Crystal, Space group, Case, Functional, Surface electron affinity (EA) [eV]
CaAl12Si4O27, P-3, "(10-10) surface, ending in O over AlO, O and O, from the bulk band edges", HSE, 1.46